DFT results

| crystal | space group | method | result |
|---|---|---|---|
| YNaSiO4 | Pnma | r²SCAN | electron density of states mass 0.54 m_e; effective density of conduction states at 300 K 9.8e+18 per cm³; distance to the next conduction band 0.85 eV; hole mass 3.3 m_e; hole density of states mass 6.7 m_e; effective density of valence states at 300 K 4.4e+20 per cm³ |
| CuSeS | P2/m | r²SCAN | energy of formation -0.1 eV/atom |
| Ga3TiZr4 | Pmm2 | r²SCAN | nearest neighbours (Ga–Ga) 2.54 Å; nearest neighbours (Ti–Ga) 2.57 Å; nearest neighbours (Zr–Ga) 2.82 Å; nearest neighbours (Zr–Ti) 2.86 Å |
| Al2CuBa | R-3m | PBEsol | lowest optical phonon at the zone centre (negative if imaginary) 82.38 cm⁻¹; resistivity from phonons at 300 K (in the basal plane) 24.49 μΩ cm; resistivity from phonons at 300 K (along c) 70.89 μΩ cm; electron-phonon coupling constant λ 0.660; electrons' mean free path at 300 K 5.327 nm |
| Ti3HfN4 | Cmmm | r²SCAN | superconducting gap 2.0 meV; gap spread 38 %; London penetration depth 38 nm; coherence length 40 nm; Sommerfeld coefficient with phonon enhancement 14 mJ/(K² mol of formula units); states of both spins at Fermi level 0.41 per eV per atom |
| Al2GaZnCu5 | Cmc21 | r²SCAN | mean Bader basin volume (Cu) 14.8 Å³; mean Bader basin volume (Zn) 13.3 Å³; mean Bader basin volume (Ga) 15.5 Å³; mean Bader basin volume (Al) 9.1 Å³ |
| TaZrMg | Cmme | r²SCAN | volume 21 Å³/atom |
| Ag2Mg3La | P6/mmm | r²SCAN | energy of formation -0.2 eV/atom |